compound	symmetry	system	theory	result
KCdGeAs2	P-1	-	r2SCAN+rVV10	effective mass of electrons 0.44 m_0
LaCuAl5	P4/mmm	-	r2SCAN	calculated bandgap 0.00 eV
GeSeTe	Immm	under 3 GPa pressure	r2SCAN+D3(BJ)	longest Te–X distance (X = first-shell neighbor) 2.578 angstrom; ΔV/V -8.183 %
Sr2CaPt4Ge3	P-4m2	-	r2SCAN	unsigned quadrupole coupling constant (QCC) of Ca 2.68 MHz; highest nuclear quadrupole resonance frequency of calcium 0.575 MHz